Task: estimate the rigid-ion Morse (force field) result for delafossite ScCuO2 (space group R-3m).
Answer: unit cell volume (hexagonal axes) 152.7 Å³ and number of formula units Z 3

Q: What does HSE06 hybrid DFT give for RbKMgH4 (space group I4mm)?
A: The unit cell volume (Z = 2) is 233.4 Å³ and the volume per atom is 16.67 Å³.